Simulation summary

When monoclinic MgZnAl2Sb2Te2 (space group P2_1) is calculated with MPB, on r2SCAN with the gap of HSE06, the minimum waveguide pitch (two guides, λ = 633 nm) is 512 nm.